Computed values

Task: estimate the r2SCAN result for La2N3H3 (No. 2).
Answer: unit cell volume 231.4 Å³, number of formula units Z 2 and volume per atom 14.46 Å³

Q: What does rev-vdW-DF2 give for N (P42/mnm) (remark: doubtful: two programs disagree under rev-vdW-DF2)?
A: The unit cell volume is 85.61 Å³ and the number of atoms in the cell is 4.

Q: What does PBEsol give for Nb2WAl (No. 225)?
A: The unit cell volume is 264.6 Å³ and the number of atoms in the cell is 16.

Task: estimate the PBE result for cubic MoO3.
Answer: unit cell volume 56.07 Å³ and number of atoms in the cell 4